Computed values

Within PET-OMat-S (machine-learned potential), rhombohedral GaAl3P3Sb (R3m) is found to have a unit cell volume (hexagonal axes, 24 atoms) of 551.2 Å³.
Ru4Pd2Ni2Si7Ge (Cm) was studied in PBEsol, where its unit cell volume equals 428.3 Å³ and its number of formula units Z equals 2.
Within r²SCAN, tetragonal CrCo14Ni (P4/mmm) is found to have a unit cell volume of 174.7 Å³, a number of atoms in the cell of 16 and a volume per atom of 10.92 Å³.
hexagonal Zr5Zn (P-62m) was studied in r²SCAN, where its unit cell volume equals 131.1 Å³ and its number of formula units Z equals 1.
monoclinic NaVF4 (P21/c) was studied in r2SCAN+U, where its volume of the conventional unit cell equals 307.0 Å³ and its number of formula units Z equals 4.
B2 TmTl was studied in r²SCAN, where its unit cell volume (Z = 1) equals 51.80 Å³.
tetragonal LaRu2Ge2 (I4/mmm) was studied in PBE, where its unit cell volume equals 190.6 Å³, its number of formula units Z equals 2 and its volume per atom equals 19.06 Å³.
Within Stillinger-Weber (force field), trigonal HgCd2S2Te (P3m1) is found to have a cell volume (12 atoms) of 330.6 Å³ and a volume per atom of 27.55 Å³.
tetragonal HfTi4W5 (P4/mmm) was studied in TM, where its unit-cell volume equals 162.6 Å³ and its number of formula units Z equals 1.
BaAlSn2 (Cmcm) was studied in r²SCAN, where its cell volume equals 488.6 Å³ and its number of atoms in the cell equals 16.
orthorhombic CrPd2 (Fmmm) was studied in SevenNet-0 (machine-learned potential), where its cell volume V equals 169.6 Å³ and its number of atoms in the cell equals 12.
rhombohedral Sn3SiO8 (R-3) was studied in PET-OMat-S (machine-learned potential), where its unit cell volume (hexagonal axes) equals 375.9 Å³ and its number of atoms in the cell equals 36.
Within optB88-vdW, tetragonal Co3Pd2 (P4/mmm) is found to have a unit cell volume of 127.4 Å³, a number of atoms in the cell of 10 and a volume per atom of 12.74 Å³.
Within MS2, trigonal InGaP2 (P3m1) is found to have a unit cell volume of 92.54 Å³ and a number of atoms in the cell of 4.
tetragonal Hf2Mn2Ga (P4/mbm) was studied in r²SCAN, where its unit cell volume (10 atoms) equals 171.9 Å³ and its volume per atom equals 17.19 Å³.
orthorhombic Ni2BiGaO5 (Cmcm) was studied in PBE+U, where its volume of the unit cell (Z = 4) equals 475.2 Å³ and its volume per atom equals 13.20 Å³.